Calculated properties

According to r2SCAN, Sc3Zr3FeSb2 (P-62m) has a colour CIELAB (L*) of 76, a colour CIELAB (a*) of 0.00, a colour CIELAB (b*) of 5 and a colour CIELAB (C*) of 5.

According to r²SCAN+rVV10, HgSnSe (P3m1) has a colour CIELAB (L*) of 81, a colour CIELAB (a*) of -2, a colour CIELAB (b*) of -3 and a colour CIELAB (C*) of 4.

According to r2SCAN, TiRh4Zn3 (P4/mmm) has a colour CIELAB (L*) of 78, a colour CIELAB (a*) of 1, a colour CIELAB (b*) of -2 and a colour CIELAB (C*) of 2.

At the r²SCAN+rVV10 level, Ba2Ag4Sb3As (P-4m2) shows a colour CIELAB (L*) of 66, a colour CIELAB (a*) of -1, a colour CIELAB (b*) of -8 and a colour CIELAB (C*) of 8.

According to r2SCAN, Pd3Au2Bi2 (C2/m) has a colour CIELAB (L*) of 81, a colour CIELAB (a*) of 0.00, a colour CIELAB (b*) of 1 and a colour CIELAB (C*) of 1.

According to r2SCAN, Zr2SiAsS2 (P-4m2) has a colour CIELAB (L*) of 71, a colour CIELAB (a*) of -2, a colour CIELAB (b*) of 1 and a colour CIELAB (C*) of 2.

At the r2SCAN level, MnFe2Rh (I-4m2) shows a colour CIELAB (L*) of 81, a colour CIELAB (a*) of 2, a colour CIELAB (b*) of -2 and a colour CIELAB (C*) of 3.

At the r2SCAN level, MgZrBi (P4/nmm) shows a colour CIELAB (L*) of 75, a colour CIELAB (a*) of 1, a colour CIELAB (b*) of -3 and a colour CIELAB (C*) of 4.

At the r2SCAN level, La3Ge2Si4 (C2/m) shows a colour CIELAB (L*) of 81, a colour CIELAB (a*) of 0.00, a colour CIELAB (b*) of 6 and a colour CIELAB (C*) of 6.

At the r2SCAN level, NbFeIrPt (I-4m2) shows a colour CIELAB (L*) of 80, a colour CIELAB (a*) of -1, a colour CIELAB (b*) of 1 and a colour CIELAB (C*) of 2.

According to r2SCAN, Ag5Zn6Al (Immm) has a colour CIELAB (L*) of 89, a colour CIELAB (a*) of 1, a colour CIELAB (b*) of 1 and a colour CIELAB (C*) of 2.

At the r2SCAN level, Sr2Au3Zn5 (P-4m2) shows a colour CIELAB (L*) of 88, a colour CIELAB (a*) of -6, a colour CIELAB (b*) of 9 and a colour CIELAB (C*) of 11.